When K₂AgCuF₆ (P2₁/c) is calculated with r²SCAN+U+rVV10, the density is 4.20 g/cm³ and the energy above competing phases is 6 meV/atom. We ran r²SCANh on Au₂TiF₆ (P-31m) (at the lattice parameters of Ag₂TiF₆) and found that its calculated smallest direct gap is 1.979 eV. When La₄FeOS₆ (Cm) is calculated with r2SCAN, the rms displacement along one axis at 0 K (La) is 0.039 Å, the rms displacement along one axis at 0 K (Fe) is 0.049 Å, the rms displacement along one axis at 0 K (O) is 0.059 Å and the rms displacement along one axis at 0 K (S) is 0.055 Å. We ran r²SCAN+rVV10 on K₂LiNpSe₄ (P2/m) and found that its electrons per atom (filled shells, K 3p) is 6.0, its band centre from the valence band top (filled shells, K 3p) is -13.38 eV, its electrons per atom (filled shells, Np 6d) is 2.5, its electrons per atom (filled shells, Np 5f) is 3.9, its band centre from the valence band top (filled shells, Np 5f) is -1.03 eV and its electrons per atom (filled shells, Se 4p) is 4.7. When BaPt₂O₅ (Fmmm) is calculated with r2SCAN, the formation energy is -1.23 eV/atom. When Hg2SnF8 (C2/m) is calculated with r2SCAN, the energy above hull is 6 meV/atom, the cohesive energy is 3.13 eV/atom, the density is 7.04 g/cm³ and the formation energy with spin-orbit coupling is -2.091 eV/atom. When Ba2Zn3Ge5 (Ibam) is calculated with r2SCAN, the mean Bader charge (Ba) is 1.26 e, the mean Bader charge (Zn) is 0.07 e and the mean Bader charge (Ge) is -0.55 e. When La₃AlCrS₇ (P6₃) is calculated with r2SCAN, the field gradient Vzz (La) is 11.4 ×10²¹ V/m², the field gradient's asymmetry (La) is 0.76, the quadrupole coupling size (La) is 56.8 MHz, the highest NQR line (La) is 11.4 MHz, the field gradient Vzz (Al) is -0.50 ×10²¹ V/m² and the field gradient's asymmetry (Al) is 0.00. We ran HSE06+SOC on holes in MgCd₂Se₃ (Imm2) and found that its highest power factor over relaxation time (300 K) is 7.9 ×10¹⁰ W/(m K² s), its highest power factor over relaxation time (600 K) is 26 ×10¹⁰ W/(m K² s) and its highest power factor over relaxation time (900 K) is 48 ×10¹⁰ W/(m K² s). When SrSnO₃(010) (Pnma) contacted by Ti(10-10) (P6₃/mmc) is calculated with r²SCAN+rVV10 with HSE06 band edges (remark: this method failed a lab check: a barrier's change between two metals on one substrate), the electron barrier is -0.174 eV and the hole barrier is 3.75 eV. We ran r²SCAN+rVV10 on PdS2 on MoSSe and found that its binding energy is 16.8 meV/Å², its spacing is 3.32 Å and its interface dipole is -0.00787 eV. We ran r²SCAN shifted to the HSE06 gap on layered Li₂Ti₃O₇ and found that its onset of direct absorption at 1 per μm is 4.85 eV, its calculated onset above band gap is 0.04 eV, its onset of direct absorption at 10 per μm is 5.11 eV, its direct absorption at 589 nm is 0.00 per μm and its efficiency of an ideal solar cell 0.5 μm thick by direct absorption is 0.0 %.